crystal & space group & theory & remark & result \\
\hline
TiRu$_2$ & P$\bar{1}$ & r2SCAN meta-GGA & - & magnetic moment 0.00 μB/formula unit \\
Ti$_3$CrMo$_2$N$_6$ & P$\bar{6}$ & RPBE & another spin order may be lower & total spin moment per formula unit 0.55 μB \\
BiSb(BO$_3$)$_2$ & P2$_1$ & HSE06 hybrid DFT & - & total magnetic moment 0.00 μB per formula unit \\
MnRuFeAl & F$\bar{4}$3m & r2SCAN meta-GGA & not the ground state & net moment per formula unit 6.14 μB \\